Simulation summary

MgRh₂IrB (P4/mmm)
functional: r2SCAN
field gradient Vzz (Mg): 0.35 ×10²¹ V/m²
field gradient's asymmetry (Mg): 0.00
quadrupole coupling size (Mg): 1.67 MHz
highest NQR line (Mg): 0.502 MHz
field gradient Vzz (Rh): -4.73 ×10²¹ V/m²
field gradient's asymmetry (Rh): 0.69

LaPdAs (P6₃/mmc), holes in the valence band
functional: HSE06 + spin-orbit coupling
highest power factor over relaxation time (600 K): 5.9 ×10¹⁰ W/(m K² s)
highest power factor over relaxation time (900 K): 11 ×10¹⁰ W/(m K² s)

gallium nitride (GaN), Li–Li defect pair (Li_Ga–Li_Ga)
functional: HSE06
remark: Li_Ga–Li_Ga(-4) may not be converged
binding energy (positive if they attract) (Fermi level at the conduction band's bottom): -1.99 eV

BiF5 (C2/c)
functional: r²SCAN+rVV10
energy above hull: 17 meV/atom
cohesive energy: 3.13 eV/atom
density: 5.66 g/cm³
formation energy with spin-orbit coupling: -1.879 eV/atom
experiment: BiF5 (tetragonal, I4/m): density 5.4 g/cm³